DFT results

r²SCAN+rVV10 run on LaSbTe (I4/mmm) finished: unit cell volume = 372.8 Å³, number of atoms in the cell = 12
r²SCAN run on YbNiGa2 (Cmcm) finished: unit cell volume (Z = 4) = 274.2 Å³